Simulation summary

r2SCAN predicts that La₁₅Cu₁₆InO₁₆S₁₆ in I4mm has a unit cell volume of 2152 Å³, a number of formula units Z of 2 and a volume per atom of 16.81 Å³. r2SCAN predicts that PtCuPO₂ in Cmc2₁ has a unit cell volume of 266.9 Å³, a number of formula units Z of 4 and a volume per atom of 13.34 Å³. LDA gives RbLaO2 in R-3m a cell volume V (hexagonal axes, 12 atoms) of 224.3 Å³. r2SCAN predicts that TlCuZn7Be7S16 in R3m has a cell volume (hexagonal axes) of 1688 Å³ and a number of atoms in the cell of 96. PBE gives Cd₄MgTe₅ in Imm2 a cell volume of 711.1 Å³ and a number of formula units Z of 2. MACE-MPA-0 (machine-learned potential) gives AgTi in P6̄m2 a conventional cell volume of 106.1 Å³, a number of atoms in the cell of 6 and a volume per atom of 17.69 Å³. PET-OMAD-S (machine-learned potential) predicts that Al₂B₂N₃As in R3m has a cell volume V (hexagonal axes) of 244.6 Å³ and a number of atoms in the cell of 24. SevenNet-l3i5 (machine-learned potential) gives Mg2CdHgZnSe5 in Cm a unit-cell volume of 552.7 Å³ and a number of formula units Z of 2. PET-MAD-S 1.6 (machine-learned potential) gives BaSb in Fm-3m a unit-cell volume of 351.6 Å³, a number of formula units Z of 4 and a volume per atom of 43.95 Å³. PET-MAD-S 1.6 (machine-learned potential) predicts that Li₈Ba₂Bi₃Sb in Pm has a cell volume V of 360.4 Å³ and a number of atoms in the cell of 14. HSE06 predicts that Ti₂V₂Mn in I4/mmm has a cell volume V (Z = 2) of 140.5 Å³. r²SCAN+rVV10 predicts that Ca2Bi10O17 in P1 has a unit cell volume (Z = 1) of 483.7 Å³.